{"compound": "monoclinic ordered CuGa0.5Al0.5SeS", "space_group": "C2, No. 5", "system": "Mg(Al), in the growth that favours it most", "method": "r²SCAN with HSE06 band edges", "defect formation energy at the valence band maximum (q = 0) [eV]": 0.95, "defect formation energy at the valence band maximum (q = -1) [eV]": 1.05}
{"compound": "ZnSi7P2", "space_group": "I-4m2", "system": "temperature: 300, grain: 20", "method": "Boltzmann equation in r²SCAN", "isotropic average of the lattice thermal conductivity tensor at room temperature (Boltzmann transport, r2SCAN meta-GGA) [W m-1 K-1]": 39.66, "smallest eigenvalue of the κL tensor at room temperature (r2SCAN-BTE) [W m-1 K-1]": 21.61, "lattice thermal conductivity anisotropy ratio κ_max/κ_min at room temperature (BTE, r2SCAN)": 2.25, "mean phonon Γ/ω at room temperature (r2SCAN BTE) [%]": 0.44, "ratio of coherence conductivity κc to total lattice thermal conductivity κL at room temperature (BTE with the r2SCAN functional) [%]": 0.36, "direction-averaged κL (r2SCAN, 300 K, 20 nm grains) [W m-1 K-1]": 6.96}
{"compound": "tetragonal PbBiS2F", "space_group": "P4/nmm, No. 129", "method": "r²SCAN with spin–orbit coupling", "magnitude of the valence-band spin splitting [meV]": 0.00, "spin-splitting parameter α of the valence band [eV Å]": 0.00, "magnitude of the conduction-band spin splitting [meV]": 0.00, "k-linear conduction-band spin-splitting coefficient [eV Å]": 0.00}
{"compound": "Na2TiF6", "space_group": "P321", "system": "electrons", "method": "HSE06 with spin–orbit coupling", "remark": "The electrons are so heavy that they may hop rather than move in bands, which the calculation assumes", "thermoelectric power at 900 K and a carrier density of 1e+18 cm⁻³ [uV/K]": -889, "thermoelectric power at 900 K and a carrier density of 1e+19 cm⁻³ [uV/K]": -690, "thermoelectric power at 900 K and a carrier density of 1e+20 cm⁻³ [uV/K]": -492, "thermoelectric power at 900 K and a carrier density of 1e+21 cm⁻³ [uV/K]": -293}